a-C0.5H0.5 (1.337 g/cc) by r²SCAN+rVV10 (remark: a learned potential made the glass) -> Young's modulus (Y) 35.268 GPa, ⟨CN⟩ 3.342, bond length averaged over all bonds 1.462 angstrom, energy of formation ΔE_f 0.039 eV/atom, hydrostatic pressure 1.359 GPa
a-B59C41 (1.864 g/cc) by r²SCAN+rVV10 (remark: a learned potential made the glass) -> Young's modulus (Y) 187.525 GPa, ⟨CN⟩ 3.932, bond length averaged over all bonds 1.644 angstrom, energy of formation ΔE_f 0.385 eV/atom, hydrostatic pressure -4.342 GPa
a-C35N25Si40 (2.346 g/cc) by r²SCAN+rVV10 (remark: a learned potential made the glass) -> Young's modulus (Y) 168.272 GPa, ⟨CN⟩ 3.397, bond length averaged over all bonds 1.805 angstrom, energy of formation ΔE_f -0.079 eV/atom, hydrostatic pressure -6.287 GPa